According to HSE06 hybrid DFT, monoclinic Mo4Rh8Co3Ni (#8) (remark: another spin order may be lower) has a total magnetic moment per formula unit of 6.37 μB.